Calculated properties

Crystal	Symmetry	Case	Functional	Remark	Result
GaAuTi4C2	P-6m2, #187	-	SevenNet-0 (machine-learned potential)	-	mean atomic volume 14.0 Å^3/atom
RuMo3V4	P4/mmm, #123	-	r²SCAN	-	mean atomic volume 14.1 Å^3/atom
Al2CS	P-4m2	-	GGA-PBEsol	without LO-TO splitting	ω_max(Γ) 718 cm-1
Fe6Pt5Ni	Immm	-	GGA-PBEsol	-	DOS near EF (about ±0.4 eV) 0.786 states/eV per atom; spin polarization near EF -27.56 %; maximum spin magnetic moment on a single atom 2.861 μB
Al20Ti2Pr	Fd-3m, #227	-	r²SCAN	-	Im ε_inter at ħω = 0.5 eV 123; Im ε_inter at ħω = 0.75 eV 152; Im ε_inter at ħω = 1 eV 107; Im ε_inter at ħω = 1.25 eV 69; Im ε_inter at ħω = 1.5 eV 45; Im ε_inter at ħω = 2 eV 27
Fe6SiGe2(10-10) surface	P-62m, #189	11.2 Å thick film	SevenNet-0 (machine-learned potential)	-	surface formation energy 1.45 J m-2
Ru3Mo2V4	P-3m1, #164	-	r²SCAN	-	ħω_p (intraband, unscreened) 4.85 eV; minimum unscreened ħω_p over polarizations 4.44 eV; lowest plasmon energy ħω_pl 10.76 eV; localized surface plasmon resonance quality factor −ε1/ε2 at 633 nm 0.12; solar absorptance at zero transmittance 32 %; T_lum (film thickness 10 nm) 11 %
ZnTiB2O6	P21/c, #14	Li on the Zn site (LiZn), defect formation energy minimized over growth conditions	r²SCAN with HSE06 band edges	further charges may be stable	formation energy at the VBM for charge state +1 2.11 eV; formation energy at the VBM for charge state 0 1.65 eV; formation energy at the VBM for charge state -1 2.65 eV